Calculated properties

## Ni<sub>12</sub>In<sub>6</sub>TaTe<sub>12</sub> in P2<sub>1</sub>, monoclinic
r²SCAN+rVV10 results
cell volume: 1285 Å³
number of formula units Z: 2

## PbBi<sub>2</sub>SnO<sub>6</sub> in R3, rhombohedral
PBE results
cell volume V (hexagonal axes): 503.3 Å³
number of formula units Z: 3